formula  space group  method  result
hexagonal Ta5HfN6  #187  DFT-PBEsol  volume of the unit cell (Z = 1) 127.0 Å³
Zn2SSe  P3m1  PET-OMat-S (machine-learned potential)  volume of the unit cell (4 atoms) 87.60 Å³
tetragonal B7N6Sb  #119  DFT-PBEsol  volume of the unit cell (Z = 2) 209.6 Å³
orthorhombic gallium monosulfide  #58  SCAN+rVV10  volume of the unit cell (8 atoms) 176.9 Å³; volume per atom 22.12 Å³